When Na<sub>5</sub>HCl<sub>4</sub> (I4/mmm) is calculated with GGA-PBEsol, the conventional cell volume (20 atoms) is 418.1 Å³.
When C4Se6 (P21/c) is calculated with rVV10, the cell volume is 445.5 Å³ and the number of atoms in the cell is 20.
When CeN (Fm-3m) is calculated with OFR2, the volume of the conventional unit cell (Z = 4) is 127.0 Å³.
We ran r²SCAN+rVV10 on KMgSbTe<sub>3</sub> (P2<sub>1</sub>/m) and found that its cell volume (Z = 2) is 427.2 Å³.
When YCd<sub>2</sub>AsO<sub>6</sub> (R3) is calculated with MACE-MPA-0 (machine-learned potential), the unit-cell volume (hexagonal axes) is 379.5 Å³, the number of atoms in the cell is 30 and the volume per atom is 12.65 Å³.
When InB3N2As2 (Pmm2) is calculated with rev-vdW-DF2, the unit cell volume (8 atoms) is 122.0 Å³ and the volume per atom is 15.25 Å³.
When ZrNi2As2 (I4/mmm) is calculated with GGA-PBEsol, the unit cell volume is 146.6 Å³ and the number of atoms in the cell is 10.
When intermetallic NiRh<sub>2</sub>Ir (I-4m2) is calculated with GGA-PBEsol, the unit cell volume is 103.4 Å³ and the number of atoms in the cell is 8.
We ran SevenNet-l3i5 (machine-learned potential) on GaAl<sub>2</sub>N<sub>2</sub>P (P3m1) and found that its conventional cell volume is 81.87 Å³ and its number of atoms in the cell is 6.
We ran SevenNet-l3i5 (machine-learned potential) on Ti3Ru4 (I4/mmm) and found that its unit cell volume is 206.0 Å³ and its number of atoms in the cell is 14.
When Y5O (R-3m) is calculated with SevenNet-l3i5 (machine-learned potential), the unit cell volume (hexagonal axes) is 488.3 Å³ and the number of atoms in the cell is 18.
We ran r²SCAN+D3(BJ) on the tin mercury selenide SnHgSe<sub>2</sub> (R3m) and found that its unit cell volume (hexagonal axes) is 361.4 Å³ and its number of atoms in the cell is 12.